Calculated properties

TaCsI₆ (C2/c, monoclinic) by r2SCAN+rVV10 -> mean atoms-in-molecules (AIM) charge on Cs 0.84 e, mean atoms-in-molecules (AIM) charge on Ta 1.92 e, mean atoms-in-molecules (AIM) charge on I -0.46 e
Sn₂SrTe₄ (Cmcm, orthorhombic) by r2SCAN+rVV10 -> mean atoms-in-molecules (AIM) charge on Sr 1.47 e, mean atoms-in-molecules (AIM) charge on Sn 0.74 e, mean atoms-in-molecules (AIM) charge on Te -0.74 e
AuBiNa₂Cl₆ (P1, triclinic) by r2SCAN+rVV10 -> mean atoms-in-molecules (AIM) charge on Na 0.89 e, mean atoms-in-molecules (AIM) charge on Bi 1.73 e, mean atoms-in-molecules (AIM) charge on Au 0.35 e, mean atoms-in-molecules (AIM) charge on Cl -0.64 e
Sr2Al3 (Fdd2) by DFT (r2SCAN) -> mean atoms-in-molecules (AIM) charge on Sr 1.26 e, mean atoms-in-molecules (AIM) charge on Al -0.84 e
RhPoCl (C2/m, monoclinic) by r2SCAN+rVV10 -> mean atoms-in-molecules (AIM) charge on Rh 0.12 e, mean atoms-in-molecules (AIM) charge on Po 0.44 e, mean atoms-in-molecules (AIM) charge on Cl -0.56 e
WCaSr₂O₆ (I4/m, tetragonal) by DFT (r2SCAN) -> mean atoms-in-molecules (AIM) charge on Sr 1.64 e, mean atoms-in-molecules (AIM) charge on Ca 1.56 e, mean atoms-in-molecules (AIM) charge on W 3.15 e, mean atoms-in-molecules (AIM) charge on O -1.33 e
Cu₄LaP₃ (P4/nmm, tetragonal) by DFT (r2SCAN) -> mean atoms-in-molecules (AIM) charge on La 1.55 e, mean atoms-in-molecules (AIM) charge on Cu 0.23 e, mean atoms-in-molecules (AIM) charge on P -0.83 e
Ni₃CuS₈ (R3̄, rhombohedral) by DFT (r2SCAN) -> mean atoms-in-molecules (AIM) charge on Cu 0.67 e, mean atoms-in-molecules (AIM) charge on Ni 0.80 e, mean atoms-in-molecules (AIM) charge on S -0.38 e